Simulation summary

Sc2As (P-62m) was studied in r2SCAN, where its unit cell volume equals 179.9 Å³, its number of atoms in the cell equals 9 and its volume per atom equals 19.99 Å³.